Simulation summary

Calculations on magnesium chromium fluoride (MgCrF₆) [R3̄] with r2SCAN+U yield a magnetic moment of 0.25 μB per atom.